Computed values

## cesium chromium vanadium bromide (Cs₂CrVBr₆) (C2/m, #12)
r²SCAN+U+rVV10 results
shortest Cr–Br distance: 2.57 Å
shortest V–Br distance: 2.64 Å
shortest Cs–Br distance: 3.72 Å

## Y-Sc-Pt compound Y₃Sc₄Pt₄ (Immm, #71)
r²SCAN results
shortest Sc–Pt distance: 2.66 Å
shortest Y–Pt distance: 3.05 Å

## yttrium platinum phosphide (YPt₈P₂) (C2/m, #12)
r²SCAN results
shortest Pt–P distance: 2.21 Å
shortest Y–Pt distance: 3.00 Å

## Pr₅B₂C₅ (P4/ncc, #130)
r²SCAN results
shortest B–C distance: 1.46 Å
shortest Pr–C distance: 2.56 Å